DFT results

compound & space group & system & functional & remark & result \\
\hline
Ba$_2$UNiO$_6$ & Fm$\bar{3}$m & - & MS0 & - & largest local magnetic moment (spin contribution) 1.641 Bohr magnetons \\
Ba$_3$Ru$_2$NiO$_9$ & P$\bar{3}$m1 & - & r2SCAN+rVV10 & not the ground state & largest local magnetic moment (spin contribution) 1.731 Bohr magnetons \\
CaCoS2O8 & C2/m & - & AM05+U+SOC & - & largest local magnetic moment (spin contribution) 2.772 Bohr magnetons; largest orbital moment magnitude on any atom 0.170 Bohr magnetons \\
C8H32B6CrO2 & P21/c & at 3 GPa & optB88-vdW & not the ground state; doubtful: the run may have ended in a false, metastable or unconverged electronic or spin state & largest local magnetic moment (spin contribution) 1.798 Bohr magnetons \\
BaGdO$_3$ & R$\bar{3}$c & (10$\bar{1}$0) slab, 3.6 Å slab & HSE12s & - & largest local magnetic moment (spin contribution) 6.913 Bohr magnetons \\
BiFeB$_2$O$_6$ & R$\bar{3}$ & fixed YFeB$_2$O$_6$ cell & PBEsol+SOC & - & largest local magnetic moment (spin contribution) 4.021 Bohr magnetons; largest orbital moment magnitude on any atom 0.020 Bohr magnetons \\
divanadium trioxide & R$\bar{3}$ & Ti$_\text{V}$ (site 2 of 3), Ti doping level: 6.25% & PBEsol & - & largest local magnetic moment (spin contribution) 1.338 Bohr magnetons \\
Na$_3$LiMn$_2$Br$_4$Cl$_4$ & Pm & - & r2SCANh & - & largest local magnetic moment (spin contribution) 4.573 Bohr magnetons \\